First-principles data

Formula  Space group  System  Method  Result  experiment
rock-salt ZrN  Fm-3m  (110) surface, ending in half a plane of ZrN over ZrN  DFT (r2SCAN)  WF 2.40 eV  ZrN (Fm-3m): work function = 3.9 eV
K2Au2NpTe4  C2/m  -  r2SCAN+rVV10  bandgap calculated with spin–orbit coupling (SOC) 0.00 eV  -